Computed values

crystal	system	method	mask-induced best-focus difference between two pitches [nm]	dense-line contrast of the mask [%]
tetradymite-type Hf2PTe2	gap: HSE06	Meep, on r2SCAN	5.7	97.7